DFT results

crystal  space group  case  functional  remark  result
PrPdZn  P-62m  dilute Cu solute  r2SCAN meta-GGA  it replaces Pd  ΔH_sol at saturation 0.02 eV; solute relaxation volume -2.8 Å³ per solute atom
orthorhombic IrPdB (iridium palladium boride)  Fdd2  dilute Nb solute  r2SCAN meta-GGA  it replaces Pd  ΔH_sol at saturation 0.35 eV; solute relaxation volume 2.7 Å³ per solute atom
NiBi3  Pnma  dilute Si solute  r²SCAN+rVV10  it replaces Bi  ΔH_sol at saturation 2.15 eV; solute relaxation volume -4.6 Å³ per solute atom
D03 Ta3W  -  dilute Si solute  r2SCAN meta-GGA  it replaces Ta  ΔH_sol at saturation 1.23 eV; solute relaxation volume -4.5 Å³ per solute atom
tetragonal NbAs (niobium arsenide)  I41md  dilute Pd solute  r2SCAN meta-GGA  it replaces Nb  ΔH_sol at saturation 1.82 eV; solute relaxation volume 1.5 Å³ per solute atom
orthorhombic Mo2C (dimolybdenum carbide)  Pbcn  dilute Al solute  r2SCAN meta-GGA  it replaces Mo  ΔH_sol at saturation 1.06 eV; solute relaxation volume -1.3 Å³ per solute atom
tetragonal intermetallic CaLa2Mg3  P4/mmm  dilute Sb solute  r2SCAN meta-GGA  it replaces Mg  ΔH_sol at saturation 0.71 eV; solute relaxation volume -6.9 Å³ per solute atom
C49 zirconium disilicide  -  dilute Mo solute  r2SCAN meta-GGA  it replaces Zr  ΔH_sol at saturation 1.72 eV; solute relaxation volume -7.8 Å³ per solute atom
Co7NiSi16  Fm-3m  dilute As solute  r2SCAN meta-GGA  it replaces Si  ΔH_sol at saturation 0.68 eV; solute relaxation volume 3.1 Å³ per solute atom
orthorhombic Sc5Ge4 (scandium germanide)  Pnma  dilute P solute  r2SCAN meta-GGA  it replaces Ge  ΔH_sol at saturation 0.09 eV; solute relaxation volume -0.9 Å³ per solute atom
rock-salt SnTe  Fm-3m  dilute Sb solute  r²SCAN+rVV10  it replaces Te  ΔH_sol at saturation 0.12 eV; solute relaxation volume -12.7 Å³ per solute atom
antiperovskite Sc3SnC  -  dilute In solute  r2SCAN meta-GGA  it replaces Sn  ΔH_sol at saturation -0.15 eV; solute relaxation volume 1.0 Å³ per solute atom; maximum binding energy between the solute and a neighbouring vacancy -0.16 eV